PBE+U predicts that Cd4PdEu (Cmcm) has a unit-cell volume (Z = 4) of 593.5 Å³.
r2SCAN+rVV10 predicts that MoW2O9 (P-3m1) has a cell volume V (Z = 1) of 164.3 Å³ and a volume per atom of 13.69 Å³.
MACE-MPA-0 (machine-learned potential) predicts that SnGd (Pm-3m) has a cell volume V of 56.58 Å³, a number of atoms in the cell of 2 and a volume per atom of 28.29 Å³.
SevenNet-0 (machine-learned potential) gives simple cubic bismuth (Pm-3m) a volume of the conventional unit cell of 35.26 Å³ and a number of atoms in the cell of 1.
PBE+D3(BJ) predicts that InB5P6 (Amm2) has a cell volume V of 404.0 Å³ and a number of atoms in the cell of 24.
vdW-DF3-opt2 predicts that Cd2Cs2F4BrCl (I4mm) has a unit cell volume of 515.9 Å³ and a number of formula units Z of 2.
PBE gives In4As2NSb (Pm) a volume of the unit cell of 216.4 Å³ and a number of formula units Z of 1.
r2SCAN gives V2NaCsO6 (I4/m) a cell volume of 753.2 Å³ and a number of formula units Z of 4.
GFN1-xTB (tight binding) predicts that SnSi3 (R3m) has a unit cell volume (hexagonal axes) of 584.6 Å³, a number of atoms in the cell of 24 and a volume per atom of 24.36 Å³.
r2SCAN+U predicts that VTaSr2O6 (C2) has a volume of the conventional unit cell (40 atoms) of 501.6 Å³.
optB86b-vdW gives PbTlTe2Cl2 (P4mm) a cell volume V of 180.7 Å³ and a number of formula units Z of 1.
MACE-MPA-0 (machine-learned potential) predicts that rock-salt scandium phosphide (Fm-3m) has a unit-cell volume (8 atoms) of 150.0 Å³ and a volume per atom of 18.74 Å³.
PBEsol+D3(BJ) predicts that sodium hydrogen sulfide (R3m) has a volume of the conventional unit cell (hexagonal axes) of 139.8 Å³ and a number of formula units Z of 3.
PBEsol predicts that MgPbSe2 (C2/m) has a volume of the unit cell (16 atoms) of 390.7 Å³.
SevenNet-0+D3(BJ) (machine-learned potential) gives TlHg2LiO4 (I-42m) a cell volume V (Z = 2) of 252.4 Å³.
r2SCAN gives Cu3Au-type Ir3Sc a cell volume of 60.16 Å³, a number of formula units Z of 1 and a volume per atom of 15.04 Å³.
r2SCAN predicts that ReHfBa2N5 (P21/c) has a unit-cell volume of 627.1 Å³ and a number of formula units Z of 4.
r2SCAN gives MoTaB2 (Amm2) a unit-cell volume of 86.00 Å³, a number of formula units Z of 2 and a volume per atom of 10.75 Å³.
HSE06 gives CsNa2Sb (Fm-3m) a unit cell volume of 525.3 Å³ and a number of formula units Z of 4.
PBE gives SnTl2S3 (C2/m) a unit cell volume (Z = 4) of 711.1 Å³.
SevenNet-0 (machine-learned potential) gives Hg2BrI (I4mm) a volume of the conventional unit cell of 306.2 Å³ and a number of formula units Z of 2.
MACE-MPA-0 (machine-learned potential) gives AlRbBr6 (P1) a unit cell volume (Z = 1) of 349.5 Å³.
PBE gives MgW (Cmmm) a unit-cell volume of 68.45 Å³ and a number of atoms in the cell of 4.
r2SCAN+rVV10 predicts that CoMoTeO6 (P21212) has a volume of the unit cell of 232.9 Å³ and a number of formula units Z of 2.